Crystal & Symmetry & observed & Functional & Remark & Result \\
\hline
triclinic Sn₂MoF₈ & P1̄, no. 2 & - & r²SCAN+U+rVV10 & - & energy above hull 75 meV/atom; density 4.84 g/cm³; formation energy with spin-orbit coupling -2.562 eV/atom \\
monoclinic KBeScF₆ & P2₁/m, no. 11 & - & r2SCAN & - & energy above hull 0.0 meV/atom; cohesive energy 5.33 eV/atom; density 3.25 g/cm³ \\
monoclinic K₂Ru(SO₄)₂·6H₂O & P2₁/c, no. 14 & - & r2SCAN & - & energy above hull 27 meV/atom; cohesive energy 3.93 eV/atom; density 2.47 g/cm³ \\
orthorhombic silver(II) fluoride & Cmce, no. 64 & AgF2 (Pbca): density = 5.942 g/cm³ (293 K) & r2SCAN & - & energy above hull 0.0 meV/atom; cohesive energy 2.87 eV/atom; density 5.79 g/cm³ \\
Cd4Al6MoO16 & I-43m & - & r2SCAN & - & energy above hull 39 meV/atom; cohesive energy 5.36 eV/atom; density 4.10 g/cm³ \\
DyHoO2Te & P21/m & - & r2SCAN & 4f levels left out & energy above hull 0.0 meV/atom; density 8.06 g/cm³; formation energy with spin-orbit coupling -3.297 eV/atom \\
monoclinic Rb₂NaTlCl₆ & P2₁/c, no. 14 & - & r²SCAN+rVV10 & - & energy above hull 0.0 meV/atom; cohesive energy 3.08 eV/atom; density 3.58 g/cm³; formation energy with spin-orbit coupling -1.774 eV/atom \\
monoclinic ZnNiTe₃O₈ & C2, no. 5 & - & r²SCAN+U & - & energy above hull 1 meV/atom; density 5.61 g/cm³; formation energy with spin-orbit coupling -1.284 eV/atom \\
monoclinic C₁₃H₁₈N₂O₃ & P2₁, no. 4 & - & r²SCAN+rVV10 & - & energy above hull 246 meV/atom; cohesive energy 4.61 eV/atom; density 1.31 g/cm³ \\
Rb2CdZn2O4 & C2/m & - & r2SCAN & - & energy above hull 13 meV/atom; cohesive energy 3.32 eV/atom; density 5.49 g/cm³ \\
rhombohedral Tl₂PbHgCl₆ & R3, no. 146 & - & r²SCAN+rVV10 & - & energy above hull 60 meV/atom; cohesive energy 2.78 eV/atom; density 5.69 g/cm³; formation energy with spin-orbit coupling -1.068 eV/atom \\
stannite-type silver zinc tin sulfide & - & Ag2ZnSnS4 (pirquitasite, I-4): density = 4.822 g/cm³ (X-ray density, natural mineral) & r2SCAN & - & energy above hull 20 meV/atom; cohesive energy 3.27 eV/atom; density 4.78 g/cm³; formation energy with spin-orbit coupling -0.476 eV/atom \\
CH5ClNO3PZn & P21/c & - & r²SCAN+rVV10 & - & energy above hull 61 meV/atom; cohesive energy 4.13 eV/atom; density 2.49 g/cm³ \\
triclinic C₁₃H₁₆BF₂NO₃ & P1, no. 1 & - & r²SCAN+rVV10 & - & energy above hull 187 meV/atom; cohesive energy 4.89 eV/atom; density 1.43 g/cm³ \\
Sr2H2IBr & P4mm & - & r²SCAN+rVV10 & - & energy above hull 6 meV/atom; cohesive energy 3.42 eV/atom; density 4.50 g/cm³; formation energy with spin-orbit coupling -1.499 eV/atom \\
LiZr2(AsO4)3 & R-3c & - & r2SCAN & - & energy above hull 16 meV/atom; cohesive energy 5.34 eV/atom; density 3.71 g/cm³ \\